DFT results

r²SCAN run on Sr3Fe4O12 (space group R3m, #160) finished: conventional cell volume (hexagonal axes) = 693.1 Å³, number of atoms in the cell = 57, volume per atom = 12.16 Å³